* Zn2AsN3 (Cmc2_1, #36): r²SCAN modulus of rigidity (G) 88 GPa, Young's modulus 226 GPa